{"formula": "MgZr3Tc2", "sg": "P4/mmm", "xc": "r2SCAN", "V/N [Å³/atom]": 19}
{"formula": "ordered ZnSn0.5Si0.5N2", "sg": "#31", "xc": "HSE06", "calculated minimum vertical gap between the valence and conduction bands [eV]": 2.56, "calculated Eg^SOC [eV]": 2.56}